DFT results

Ga2AlBSb4 in P-42m
functional: DFT-PBEsol
unit cell volume (Z = 1): 205.7 Å³